At the G₀W₀@r²SCAN level, CdGe(PO4)2 in C2/m shows a smallest direct quasiparticle gap from G0W0 on top of r2SCAN of 6.48 eV and a minimum direct gap minus fundamental gap from G0W0 on top of r2SCAN of 0.39 eV. At the r²SCAN+rVV10, for the best-conducting or the mean polarisation level, LuHCl in R3̄m, no. 166 (remark: above a zero of ε1 at 0.48 eV that is too damped to count) shows an energy ħω_pl of the lowest plasma resonance (highest-conductivity or mean polarisation) of 3.99 eV. At the r²SCAN+rVV10 level, CaTi₂S₄ in P2/m, no. 10 (remark: the magnetic order is undecided) shows a net magnetic moment μ of 0.2 μB per atom. According to DFT (PBEsol), RuIr in P4/mmm, no. 123 has a K_0 of 370 GPa. At the GLLB-SC level, wurtzite beryllium monoxide in P6₃mc, no. 186 shows a conduction-band effective mass of 0.59 m_0. According to DFT (PBEsol), W₂IrPt in Pmm2, no. 25 has a frequency of the lowest Γ-point optical mode (negative values denote imaginary frequencies) of 105.2 cm⁻¹, an electron-phonon interaction constant lambda of 0.282 and an electron mean free path at 300 K of 9.481 nm. According to r²SCAN+U, Sr₁₀Mn₇Re₈O₄₄ in P3̄, no. 147 has a V/N of 14 Å^3/atom. At the DFT (PBEsol) level, Zr₃TiPb₂N₂ in P3m1, no. 156 shows a superconducting coherence length in the clean limit of 1921 nm, a λ⟨ω²⟩ of 371 meV², a clean-limit London penetration depth of 46 nm and an electron-phonon-coupling-weighted log-average phonon energy of 21.3 meV.